formula & symmetry & functional & result \\
\hline
Cu4Se3 & Fd-3m & DFT (r2SCAN) & field gradient Vzz (Cu) -2.53 ×10²¹ V/m²; field gradient's asymmetry (Cu) 0.00; quadrupole coupling size (Cu) 13.4 MHz; highest NQR line (Cu) 6.72 MHz \\
Ti2PdPtCu2Al2 & P-4m2 & DFT (r2SCAN) & wavelength (dip in reflectance) 420 nm; reflectance (dip in reflectance) 37 % \\